Sc₇C₂Bi₃ (Cmmm) was studied in r2SCAN, where its DOS at EF with SOC equals 0.46 per eV per atom.
Within r2SCAN, ScIr2Al (P4/mmm) is found to have a DOS at EF with SOC of 0.18 per eV per atom and an E_coh with spin-orbit coupling of 6.14 eV per atom.
Within r2SCAN, Sr₂MgSbO₆ (Fm3̄m) is found to have a DOS at EF with SOC of 0.40 per eV per atom.
Ti₄RhIr (C2/m) was studied in r2SCAN, where its DOS at EF with SOC equals 0.40 per eV per atom and its E_coh with spin-orbit coupling equals 5.76 eV per atom.
Within r2SCAN, Cr₆AlSn (R3̄) is found to have a DOS at EF with SOC of 0.53 per eV per atom.
Within r2SCAN, TaIr (P2₁/m) is found to have a DOS at EF with SOC of 0.58 per eV per atom and an E_coh with spin-orbit coupling of 7.61 eV per atom.
Mg₂Ir₆B (Fm3̄m) was studied in r2SCAN, where its DOS at EF with SOC equals 0.79 per eV per atom and its E_coh with spin-orbit coupling equals 5.62 eV per atom.
Pu₆VO₁₂ (R3̄) was studied in r2SCAN, where its DOS at EF with SOC equals 0.86 per eV per atom.
Within r2SCAN, mercury (R3̄m) is found to have a DOS at EF with SOC of 0.30 per eV per atom.
Within r2SCAN, SrNiPtGa₂ (P4/nmm) is found to have a DOS at EF with SOC of 0.48 per eV per atom.
CaTaIr₂Al (I4̄m2) was studied in r2SCAN, where its DOS at EF with SOC equals 0.56 per eV per atom and its E_coh with spin-orbit coupling equals 5.93 eV per atom.
Within r2SCAN, Zr₃CBiN (P3̄m1) is found to have a DOS at EF with SOC of 0.44 per eV per atom.